Formula, Symmetry, Case, Theory, Remark, Result, observed
TlAcO3, P21/m, -, DFT-HSE06, -, calculated least direct gap 2.74 eV; calculated band gap with spin-orbit coupling 2.39 eV; calculated least direct gap with spin-orbit coupling 2.73 eV, -
half-Heusler TiPtGe, F-43m, -, DFT-r2SCAN, -, gap slope with pressure 5.1 meV/GPa; calculated gap slope with log volume -0.85 eV; calculated least direct gap slope with log volume -2.39 eV; hydrostatic bulk modulus 167 GPa, -
CaZnZr2N4, Cmcm, at 300 K, DFT-r2SCAN, -, median free path (heat carriers) 3.2 nm; median speed (heat carriers) 3.0 km/s; median lifetime (heat carriers) 1.2 ps, -
Ag5AsSe4, P1, -, r2SCAN+rVV10, -, "electrons per atom (filled shells, Ag 4d) 9.8; band centre from the valence band top (filled shells, Ag 4d) -3.94 eV; electrons per atom (filled shells, As 4s) 1.8; band centre from the valence band top (filled shells, As 4s) -10.81 eV; electrons per atom (filled shells, As 4p) 2.9; electrons per atom (filled shells, Se 4p) 4.6", -
B1 LiBr, -, -, r2SCAN+rVV10, -, density 3.58 g/cm³; energy above competing phases -927 meV/atom; cohesive energy 3.29 eV/atom, "density 3.464 g/cm³ (298 K, given as specific gravity), cohesive energy 622.48 kJ/mol (standard enthalpy of atomisation at 298 K)"
BFCl2, #63, under 1.5 GPa, rVV10, without LO-TO splitting, highest zone-center phonon 1205 cm⁻¹, -
ErScO2Se, P21/m, -, DFT-r2SCAN, -, electron effective mass 0.82 electron masses, -
LaRh5Si2 (lanthanum rhodium silicide), #71, "(0 1 1) slab, terminated by Rh over Si", DFT-r2SCAN, -, work function 4.56 eV, -
Na2InBiI6 (sodium indium bismuth iodide), #146, "+1% biaxial strain parallel to (0001), zero out-of-plane strain", DFT-PBEsol, -, calculated smallest direct gap 1.406 eV, -
V3Sn intermetallic, #223, -, DFT-r2SCAN, -, magnetic moment 0.00 μB per atom, -
ErNi2Ge2 (erbium nickel germanide), #139, -, DFT-r2SCAN, -, mean Bader charge (Er) 1.68 e; mean Bader charge (Ni) -0.36 e; mean Bader charge (Ge) -0.48 e, -
NdKGeS4, #4, -, r2SCAN+rVV10, -, mean Bader basin volume (K) 21.6 Å³; mean Bader basin volume (Nd) 19.0 Å³; mean Bader basin volume (Ge) 12.1 Å³; mean Bader basin volume (S) 31.8 Å³, -
CH10AlFN2O6P2, #63, -, r2SCAN+rVV10 shifted to the HSE06 gap, -, refractive index at 589 nm (along a) 1.57; refractive index at 589 nm (along b) 1.54; refractive index at 589 nm (along c) 1.54, -
YOF, #62, fluorine interstitial, r2SCAN with HSE06 band edges, further charges may be stable, emission width at 300 K (electron capture at charge 0) 0.75 eV, -
LaAlSn intermetallic, #109, -, DFT-r2SCAN, -, mean Bader charge (La) 1.36 e; mean Bader charge (Al) 0.71 e; mean Bader charge (Sn) -2.07 e, -
BaSeBr, #71, -, DFT-HSE06, -, calculated band gap 2.62 eV, -